DFT results

LDA predicts that Al2InN3 [P-3m1] has a cell volume V (6 atoms) of 57.35 Å³.
r²SCAN+rVV10 gives Na3BO3 [P21/c] a cell volume V (28 atoms) of 312.2 Å³ and a volume per atom of 11.15 Å³.
r2SCAN predicts that VIr5Al4 [P4/mmm] has a cell volume V (10 atoms) of 135.1 Å³.
r²SCAN+rVV10 predicts that NbO2(ClO2) [P21] has a cell volume V of 171.8 Å³ and a number of formula units Z of 2.
PBE gives BiSb [P21/m] a cell volume V (Z = 2) of 138.3 Å³.
LDA gives NbBS [R-3m] a cell volume V (hexagonal axes, Z = 6) of 241.3 Å³.
r2SCAN gives NiPd4 [P-3m1] a cell volume V of 71.45 Å³, a number of formula units Z of 1 and a volume per atom of 14.29 Å³.
PBEsol predicts that La3Tl [Pm-3m] has a cell volume V of 122.7 Å³ and a number of atoms in the cell of 4.
r2SCAN predicts that Mg4Se3O5 [R3] has a cell volume V (hexagonal axes) of 499.9 Å³ and a number of formula units Z of 3.
r2SCAN predicts that Li4Tm3ScSe8 [R-3m] has a cell volume V (hexagonal axes) of 1055 Å³, a number of atoms in the cell of 48 and a volume per atom of 21.98 Å³.
optB88-vdW predicts that Hf3ZrPd4Ge4 [Pm] has a cell volume V of 207.7 Å³ and a number of formula units Z of 1.
rVV10 predicts that Mg6TeS5 [Cm] has a cell volume V of 615.4 Å³ and a number of formula units Z of 2.
optB86b-vdW gives Ti2TaSn [P4/mmm] a cell volume V of 71.76 Å³ and a number of formula units Z of 1.
r2SCAN gives Sc2Ga5AlO12 [P21] a cell volume V (40 atoms) of 426.0 Å³.
MACE-MPA-0 (machine-learned potential) predicts that TaMoGe2Si2 [Amm2] has a cell volume V (12 atoms) of 177.7 Å³.
r2SCAN gives K2MnTe2 [Ibam] a cell volume V (Z = 4) of 728.8 Å³ and a volume per atom of 36.44 Å³.
PBEsol predicts that RbK2TlCl4 [P2/m] has a cell volume V (8 atoms) of 254.7 Å³ and a volume per atom of 31.84 Å³.
HSE06 predicts that Pt2B [P63/mmc] has a cell volume V of 75.78 Å³ and a number of atoms in the cell of 6.
PBE gives Cd2HgZn2SeS4 [Cm] a cell volume V of 488.6 Å³, a number of atoms in the cell of 20 and a volume per atom of 24.43 Å³.
SevenNet-l3i5 (machine-learned potential) gives Cu2GeSe3 [Cmc21] a cell volume V (24 atoms) of 533.5 Å³.
r2SCAN predicts that Rh2AgSn4 [R-3m] has a cell volume V (hexagonal axes) of 444.9 Å³, a number of formula units Z of 3 and a volume per atom of 21.19 Å³.
r2SCAN gives Ba2ZnGa2 [C2/m] a cell volume V (Z = 4) of 589.0 Å³ and a volume per atom of 29.45 Å³.
rVV10 predicts that ordered Si0.5Ge0.5O2 [P-3m1] has a cell volume V of 126.1 Å³, a number of atoms in the cell of 12 and a volume per atom of 10.51 Å³.
PBEsol+D3 predicts that InGa3As4 [P-43m] has a cell volume V of 191.7 Å³ and a number of formula units Z of 1.